## NiAs-type nickel monosulfide, start: r²SCAN
spin-polarised G0W0@r²SCAN (with r²SCAN+U's spin-orbit coupling added) results
spin–orbit-corrected G₀W₀(r²SCAN) bandgap: 1.19 eV
CBM spin splitting (G0W0+SOC, r²SCAN starting point): 0.00 eV
E(lowest empty d) − E_CBM (G₀W₀/r²SCAN + SOC): 0.00 eV